crystal  space group  method  F_vib(50 K) [meV atom⁻¹]  F_vib(100 K) [meV atom⁻¹]  F_vib(200 K) [meV atom⁻¹]  F_vib(298 K) [meV atom⁻¹]  F_vib(600 K) [meV atom⁻¹]  F_vib(1000 K) [meV atom⁻¹]
Bi2NiAlO6  R3  r²SCAN+U  59  57  47  29  -64  -244
γ-zirconium monohydride  P4_2/mmc, tetragonal  r2SCAN  128  126  116  99  24  -119
RbNbOBr4  C2, monoclinic  r²SCAN+rVV10  29  23  -3  -40  -195  -459
GdScSi  I4/mmm  r2SCAN  31  28  9  -20  -153  -389
CaCu(SeO3)2  C2/c  r2SCAN  65  63  51  32  -62  -243
Sr2BiAlS5  Cmc21  r2SCAN  34  30  11  -18  -150  -383
KCa(NH2)3  P2_1/c, monoclinic  r2SCAN  182  181  172  157  82  -59
La2MgNi2  P4/mbm, tetragonal  r2SCAN  18  11  -18  -59  -228  -513